Computed values

MgCdZnSe3 (P3m1) was studied in r2SCAN meta-GGA, where its unit cell volume (Z = 1) equals 155.4 Å³.
Li3Sc3Ag3Al2Ga (Imm2) was studied in r2SCAN meta-GGA, where its volume of the unit cell (Z = 2) equals 401.0 Å³.
Within PET-MAD-S 1.6 (machine-learned potential), AsTaTe (No. 71) is found to have a unit cell volume of 252.1 Å³ and a number of atoms in the cell of 12.
AuCaCuLa (No. 156) was studied in vdW-DF-C09, where its unit-cell volume equals 102.0 Å³ and its number of formula units Z equals 1.
Within DFT (PBE), Cl3I3Rb2Sn2 (No. 47) is found to have a conventional cell volume of 422.3 Å³, a number of formula units Z of 1 and a volume per atom of 42.23 Å³.
Within MACE-MPA-0 (machine-learned potential), InGaAl2P4 (R3m) is found to have a unit cell volume (hexagonal axes) of 531.9 Å³ and a number of atoms in the cell of 24.
Within r2SCAN meta-GGA, Al3B8Sc (No. 191) is found to have a unit cell volume (12 atoms) of 105.5 Å³.
AuBrI3Tl (No. 9) was studied in rVV10, where its volume of the conventional unit cell (Z = 4) equals 917.6 Å³.